{"formula": "CuInSn2P4", "sg": "I-4", "xc": "PET-OMAD-S (machine-learned potential)", "unit cell volume [Å³]": 369.0, "number of formula units Z": 2, "volume per atom [Å³]": 23.06}
{"formula": "TaAgCu4", "sg": "#216", "xc": "PBEsol", "cell volume (24 atoms) [Å³]": 311.7}